Simulation summary

Task: estimate the r²SCAN with spin–orbit coupling result for holes in In2S3 (space group Cmc21).
Answer: thermoelectric power (TEP) at 300 K with doping of 1e+18 per cubic centimetre 694 μV K⁻¹, thermoelectric power (TEP) at 300 K with doping of 1e+19 per cubic centimetre 496 μV K⁻¹, thermoelectric power (TEP) at 300 K with doping of 1e+20 per cubic centimetre 302 μV K⁻¹ and thermoelectric power (TEP) at 300 K with doping of 1e+21 per cubic centimetre 124 μV K⁻¹

Q: What does r2SCAN meta-GGA give for CsKPdCl4 (space group Pmmm) (-3% biaxial strain in the (001) plane)?
A: The lowest ω_opt(Γ) (< 0 if imaginary) is 56.35 1/cm, the mean clamped-ion dielectric constant is 2.668 and the mean long-wavelength refractive index is 1.633.

Task: estimate the a learned potential, harmonic, on a structure that the potential relaxed and DFT didn't result for B1 F7 S1 (space group P213).
Answer: frequency of the softest zone-centre optic mode with a machine-learning interatomic potential (negative when imaginary) -14 1/cm, highest Γ-point phonon frequency without LO-TO splitting (machine-learning potential) 1174 1/cm, minimum phonon frequency over cell-doubling q-points with a machine-learned interatomic potential (negative values denote imaginary frequencies) -9 1/cm and highest phonon frequency from a machine-learned interatomic potential 1193 1/cm

Task: estimate the HSE06 hybrid DFT result for a neutral vacancy on the Ta sublattice (8-fold site) in Ru2 Ta3 W1 (space group P4/mmm) (pure-element reservoirs, 24-atom supercell) (remark: doubtful: it includes the strain energy of another functional's geometry).
Answer: ΔE_f 1.7 eV

Task: estimate the DFT-LDA result for Mg2 S3 Te1 Zn2 (space group P3m1) (6 GPa).
Answer: volume 21 Å³/atom

Q: What does HSE06 hybrid DFT give for LiBi3O4I2 (space group Amm2)?
A: The computed E_g (direct) is 3.17 eV, the computed energy gap including spin-orbit interaction is 1.94 eV and the computed E_g^dir (with SOC) is 2.22 eV.

Task: estimate the r²SCAN with spin–orbit coupling result for LaY2In3Te6 (space group C2/m) (remark: The undoped crystal's own electrons and holes change the coefficient by 10 μV/K or more up to 10¹⁸ per cm³ at 300 K, up to 10¹⁹ at 600 K and up to 10¹⁹ at 900 K, and the second set's often at heavier doping and lower temperature too. Those values hang on the gap, and on giving electrons and holes the same relaxation time. r2SCAN usually makes a gap too narrow. HSE06 gives these bands a gap of 0.28 eV).
Answer: intrinsic electrical conductivity divided by the relaxation time at 300 K 0.079 ×10¹⁸ per Ω m s, intrinsic electrical conductivity divided by the relaxation time at 600 K 1.0 ×10¹⁸ per Ω m s and intrinsic electrical conductivity divided by the relaxation time at 900 K 2.9 ×10¹⁸ per Ω m s

Task: estimate the r2SCAN meta-GGA result for the (10-10) surface of SrGaGe (space group P63/mmc) (ending in half a plane of Sr over GaGe).
Answer: outward relaxation of surface Sr atoms relative to the slab center -0.12 Å

Q: What does HSE06 with spin–orbit coupling give for electron transport in Ca1 Cd1 Sn1 (space group P-62m)?
A: The thermoelectric power (TEP) at 900 K with doping of 1e+18 per cubic centimetre is -87 μV K⁻¹, the thermoelectric power (TEP) at 900 K with doping of 1e+19 per cubic centimetre is -89 μV K⁻¹, the thermoelectric power (TEP) at 900 K with doping of 1e+20 per cubic centimetre is -100 μV K⁻¹ and the thermoelectric power (TEP) at 900 K with doping of 1e+21 per cubic centimetre is -79 μV K⁻¹.

Q: What does r2SCAN meta-GGA give for Ca7 Mg1 O16 V8 (space group C2/m)?
A: The ρ is 4.47 g cm⁻³, the E_hull (compound itself excluded from the hull) is 50 meV atom⁻¹ and the E_coh is 5.78 eV atom⁻¹.

Task: estimate the r²SCAN+rVV10 with HSE06 band edges result for the BeAl2O4 (100)/Ni (001) interface.
Answer: Schottky barrier Φ_n 4.79 eV

Task: estimate the HSE12 result for Mg1 O1 Sc3 (space group Pm-3m) (sheared by +1.5% between the [110] and [001] axes).
Answer: computed E_gap 0.0 eV